First-principles data

Crystal	Space group	System	Method	Remark	Result
Mg₄MnO₅	C2/m	(1 0 1) face, top layer Mg₄MnO₅, then Mg₄MnO₅, from the bulk band edges	r2SCAN+U	-	surface EA 0.4 eV
SrAgSF	P4/nmm	F vacancy, in the growth that favours it most	r2SCAN with HSE06 band edges	The perfect crystal gains by a distortion that a defect or a carrier set off in another calculation, so it is probably unstable at 0 K, and these numbers are for the undistorted form	E_f(q = +1, E_F = E_VBM) 0.00 eV; E_f(q = 0, E_F = E_VBM) 2.30 eV